Simulation summary

LaRu2Si2N (I4/mmm) / r2SCAN meta-GGA / net magnetic moment μ: 0.00 Bohr magnetons per atom
lithium tungsten oxide-IV (C2/c) / r2SCAN+rVV10 / net magnetic moment μ: 0.00 Bohr magnetons per atom